Calculated properties

formula & symmetry & system & experimental value & functional & remark & result \\
\hline
NiPd3Si8 & Pm-3m & - & - & PET-OMat-S (machine-learned potential) & - & transverse elastic wave velocity in the polycrystal 1.441 km/s; elastic-constant Debye temperature T$_{D}$ 195.9 K \\
BaP$_{4}$Te$_{2}$ & Pnma & substitutional C impurity at the P site, Wyckoff position 8d at (0.07, 0.01, 0.46) & - & r²SCAN+rVV10 with HSE06 band edges & - & number of unpaired electrons (q = +3) 0.00; number of unpaired electrons (q = +1) 0.00; number of unpaired electrons (q = 0) 1; number of unpaired electrons (q = -1) 0.00 \\
CdSbS$_{2}$Cl & Pnma & Cd-on-Sb antisite, growth conditions giving the lowest defect formation energy & - & r²SCAN with HSE06 band edges & further charges may be stable & midgap formation energy 0.55 eV \\
KCl (potassium chloride) & - & - & formation enthalpy = -435.7 kJ/mol (298 K) & vdW-DF3-opt2 & - & ΔE$_{f}$ -2.15 eV/atom \\
C$_{10}$H$_{18}$CuN$_{4}$O$_{14}$P$_{4}$ & P-1 & - & - & r²SCAN+rVV10 & - & magnetic moment 0.02 Bohr magnetons per atom \\
Ba$_{6}$SbB$_{3}$S$_{12}$ & P2$_{1}$/c & structure from r2SCAN with the rVV10 vdW correction & - & HSE06 with spin-orbit coupling & - & computed E$_{gap}$ 3.35 eV \\
Nb3Sb2 & R-3m & at 4 GPa & - & WC & - & N(E) within ~0.2 eV of E$_{F}$ 0.700 states/eV per atom \\
Zr8Sn2Sb & C2/m & - & - & DFT-r2SCAN & - & bare intraband plasma frequency ħω_p 2.55 eV; lowest unscreened intraband plasma energy over electric-field directions 2.10 eV; energy of the lowest-lying plasmon 16.56 eV; −ε′/ε″ (633 nm) 0.04; solar absorptance of an opaque sample 43 %; visible light transmission (VLT) through a 10 nm film 22 % \\
(001)-oriented PtP$_{2}$O$_{6}$ surface & Pmna & half a layer of O termination above 2 O and PtP$_{2}$ & - & DFT-r2SCAN & - & change in distance of the outermost O atoms from the slab midplane on relaxation 0.03 Å \\
La$_{5}$CoIn & P4/mmm & - & - & DFT-r2SCAN & - & DOS at E$_{F}$ 1.18 per eV per atom \\
Al$_{2}$TeSe$_{2}$ & I4$_{1}$md & substitutional N impurity at the Te site, growth conditions giving the lowest defect formation energy & - & r²SCAN+rVV10 with HSE06 band edges & - & midgap formation energy 3.26 eV \\
LaNi$_{4}$Au & F-43m & - & - & DFT-r2SCAN & - & ε″ (interband, 0.5 eV) 52; ε″ (interband, 0.75 eV) 42; ε″ (interband, 1 eV) 34; ε″ (interband, 1.25 eV) 43; ε″ (interband, 1.5 eV) 37; ε″ (interband, 2 eV) 25 \\